Bi1 Lu1 O3 [P3m1] was studied in r²SCAN, where its conventional cell volume equals 70.40 Å³, its number of formula units Z equals 1 and its volume per atom equals 14.08 Å³.